{"compound": "CuRuP", "space_group": "F-43m", "method": "HSE", "unit cell volume (Z = 4) [Å³]": 159.5, "volume per atom [Å³]": 13.29}